DFT results

formula	symmetry	case	method	remark	result
(190) Zn2GaO2N surface	Cmc2_1	-	DFT (r2SCAN)	-	E_surf 1.4 J/m^2
Sc8IrIn2	Immm	-	DFT (r2SCAN)	-	shear modulus G 40.3 GPa; modulus of elasticity 102 GPa; ν 0.27; theoretical density 5.24 g/cm³; bulk modulus of elasticity 72.5 GPa; Ranganathan–Ostoja-Starzewski anisotropy index 0.24
ordered SnTe0.5Se1.5	Pm	at 300 K	r2SCAN+rVV10	-	median mean free path of heat-carrying phonons 27 nm; median velocity of the phonons responsible for heat conduction 2.1 km/s; median relaxation time τ of the heat carriers 11 ps
Ca2Ti3O8	C2/m	N substituting for O, site 4i at 0.1 0 0.41	r2SCAN with HSE06 band edges	further charges may be stable	(-/3+) charge transition level above the VBM 1.62 eV; (-/3+) charge transition level below the CBM 2.79 eV
Nb4Mo3Ru	Pmmm	-	PET-OMat-S (machine-learned potential)	-	bulk modulus 217 GPa
RePt3	P6_3/mmc	-	DFT (r2SCAN)	-	average volume per atom 15 Å3/atom
cubic Laves phase LaPt2	-	-	B3LYP	-	E_f -1.2 eV atom⁻¹
Pt2Rh2CuAl3	Pmmm	3 + 3 superlattice	DFT (r2SCAN)	-	DOS within ~0.4 eV of EF 0.292 states/eV per atom
arsenopyrite-type RuSbS	-	-	r2SCAN+SOC	-	VB spin splitting 0.00 meV; α (VB spin splitting) 0.00 eV Å; magnitude of the conduction-band spin splitting 0.00 meV; spin-splitting parameter α of the conduction band 0.00 eV Å
Am3Si6N11	P4bm	-	DFT (r2SCAN)	-	avg. Bader charge (Am) 1.91 e; avg. Bader charge (Si) 3.19 e; avg. Bader charge (N) -2.26 e
amorphous La2O3	-	Yb on La's site, mean over sites, Fermi level at the valence band's top, against fcc Yb and double hcp La	DFT (r2SCAN)	the same calculation in HSE06 failed its lab check; a learned potential made the glass; a lower structure may be missing	defect formation enthalpy in charge state +1 0.74 eV; defect formation enthalpy in charge state 0 0.86 eV
KVNiAs2	I-4m2	-	r2SCAN shifted to the HSE06 gap	-	calculated onset–gap separation (E_onset − E_gap) 0.07 eV; direct absorption edge (α = 10 μm⁻¹) 1.02 eV; α_direct at λ = 589 nm 43 per μm; ideal solar cell efficiency for a 0.5 μm thick absorber with direct absorption only 26.7 %
Mg3Rh4Bi	R-3m	-	DFT (r2SCAN)	-	interband contribution to ε2 at 0.5 eV 18; interband contribution to ε2 at 0.75 eV 27; interband contribution to ε2 at 1 eV 35; interband contribution to ε2 at 1.25 eV 31; interband contribution to ε2 at 1.5 eV 25; interband contribution to ε2 at 2 eV 20
Rb4BeAs2	R-3m	on the lattice of Cs4BeAs2	DFT (r2SCAN)	doubtful	average high-frequency dielectric constant 4.272; orientationally averaged refractive index in the long-wavelength limit 2.067
Sr3Pd2Zn9	Immm	-	DFT (r2SCAN)	-	bulk resistivity times mean free path along the axis where the product is largest 22.9 ×10⁻¹⁶ Ω m²
Ba2Cu	I4/mmm	-	DFT (r2SCAN)	-	lowest zone-centre optic mode frequency (negative when imaginary) 48.09 1/cm
Cs4K3LiBr8	R-3m	-	r2SCAN+rVV10	-	minimum lithium–bromine bond distance d_min 3.06 Å; minimum potassium–bromine bond distance d_min 3.24 Å; minimum cesium–bromine bond distance d_min 3.53 Å
Cd6ZnTe7	R3m	-	DFT-PBEsol	-	c13 28.63 GPa; c33 71.61 GPa; c44 13.02 GPa; Poisson's ratio νH in the Hill approximation 0.342; longitudinal wave velocity of the polycrystalline aggregate 3.264 km/s; aggregate shear-wave velocity VS 1.601 km/s
Co3Al9Si	P63/mmc	-	DFT (r2SCAN)	-	absorption cross section per unit volume of a small sphere in water from 400 to 700 nm 11 μm²/μm³; absorption cross section per unit volume of a small sphere in water from 700 to 1350 nm 3.5 μm²/μm³
Sr3CuIrO6	C2/c	-	DFT (r2SCAN)	without LO-TO splitting	highest optical phonon frequency at Γ 630 1/cm
MgPd4PtSb	P4/mmm	-	DFT (r2SCAN)	-	Re(ε) at 633 nm -6.7; imaginary part of the dielectric constant at a wavelength of 633 nm 23
MnNiAs	Pnma	-	DFT (r2SCAN)	-	theoretical density 7.53 g/cm³; energy above the convex hull of competing phases 17 meV per atom; cohesive energy 3.98 eV atom⁻¹; DOS at the Fermi level 0.24 per eV per atom
MgSb2S4	C2/m	-	r2SCAN+rVV10	-	shear modulus G 14.6 GPa; modulus of elasticity 37.1 GPa; ν 0.27; theoretical density 3.64 g/cm³; bulk modulus of elasticity 24.2 GPa; Ranganathan–Ostoja-Starzewski anisotropy index 2.7
pseudobrookite Ga2TiO5	-	-	r2SCANh	-	calculated minimum direct band gap 4.44 eV; theoretical density 5.05 g/cm³; energy above the convex hull of competing phases 43 meV per atom